Simulation summary

r²SCAN+rVV10 run on NaAg2Sb in I-42d finished: density = 5.62 g/cm³, cohesive energy = 2.49 eV/atom, states at Fermi level = 0.004 per eV per atom
r²SCAN+U run on AsClNi₂O₄ in I4₁/amd, #141 finished: density = 4.50 g/cm³
DFT (r2SCAN) run on GeRhY in Pnma, #62 finished: density = 7.83 g/cm³, cohesive energy = 5.53 eV/atom, states at Fermi level = 0.398 per eV per atom
DFT (r2SCAN) run on Ir₂P₂Y in P-3m1, #164 finished: density = 10.32 g/cm³, cohesive energy = 6.10 eV/atom, states at Fermi level = 0.45 per eV per atom